K2Al2Si3S10 in Fdd2 was studied in r2SCAN+rVV10, where its unit cell volume (Z = 8) equals 3380 Å³.

Within r2SCAN+rVV10, Rb3Dy2ErS6 in C2/m is found to have a unit cell volume of 639.8 Å³ and a number of formula units Z of 2.

Nb4ReMo in Cmmm was studied in r2SCAN, where its cell volume (Z = 2) equals 203.1 Å³ and its volume per atom equals 16.92 Å³.

Within SOGGA, La8As4Sb3P in I4/mmm is found to have a cell volume (32 atoms) of 953.5 Å³.

Within PBEsol, In2GeS5 in P1 is found to have a volume of the unit cell (Z = 1) of 219.0 Å³.

Rb5Tl3O in Cmcm was studied in r2SCAN, where its unit cell volume equals 2724 Å³, its number of formula units Z equals 8 and its volume per atom equals 37.84 Å³.

Within LDA, Hg5S2Te3 in I-4m2 is found to have a unit cell volume of 600.9 Å³ and a number of formula units Z of 2.

Rh2PtAl4 in C2/m was studied in SevenNet-l3i5 (machine-learned potential), where its cell volume V (Z = 2) equals 211.2 Å³.

RbGaSi7P2 in P2_1/m was studied in HSE06, where its unit cell volume (Z = 2) equals 475.0 Å³.

Within PBEsol, Pb3ZnTe4 in C2/m is found to have a cell volume V (16 atoms) of 486.8 Å³.

Within r2SCAN+U, SrNb4VO12 in P1 is found to have a conventional cell volume (18 atoms) of 237.4 Å³.

Within HSE06, Sn5Ge2Si3 in R3m is found to have a volume of the conventional unit cell (hexagonal axes) of 835.7 Å³, a number of atoms in the cell of 30 and a volume per atom of 27.86 Å³.

Within rVV10, V3Te2 in I4/mmm is found to have a unit cell volume of 199.8 Å³ and a number of formula units Z of 2.

Within PBEsol, Mn3Ir in P6_3/mmc is found to have a volume of the conventional unit cell (Z = 2) of 90.26 Å³.

PbIn2S2Te2 in R3m was studied in rVV10, where its volume of the conventional unit cell (hexagonal axes) equals 600.6 Å³, its number of atoms in the cell equals 21 and its volume per atom equals 28.60 Å³.

C18H15Cl3N2Zn in P-1 was studied in r2SCAN+rVV10, where its unit-cell volume equals 825.2 Å³ and its number of formula units Z equals 2.

Within r2SCAN+rVV10, AgRuF7 in P21/c is found to have a unit-cell volume (Z = 4) of 488.5 Å³.

Mg7InSn2 in I4/mmm was studied in r2SCAN, where its unit cell volume (Z = 2) equals 487.2 Å³.

D88 pentamolybdenum trisilicide was studied in PBE, where its volume of the conventional unit cell equals 233.1 Å³, its number of atoms in the cell equals 16 and its volume per atom equals 14.57 Å³.

Within PBEsol, wurtzite InAs in P63mc is found to have a unit cell volume (Z = 2) of 113.0 Å³ and a volume per atom of 28.25 Å³.

disilver selenide (Ag2Se) in Pnma was studied in r2SCAN, where its cell volume (12 atoms) equals 244.7 Å³.

Within LDA, ScGaN2 in R-3m is found to have a unit cell volume (hexagonal axes) of 120.6 Å³, a number of formula units Z of 3 and a volume per atom of 10.05 Å³.

Within MACE-MPA-0 (machine-learned potential), indium orthoarsenate (InAsO4) in P3_121 is found to have a unit cell volume (18 atoms) of 312.1 Å³.

Within MACE-MPA-0 (machine-learned potential), Ni3AuCu2Sn2 in Amm2 is found to have a conventional cell volume (16 atoms) of 232.9 Å³.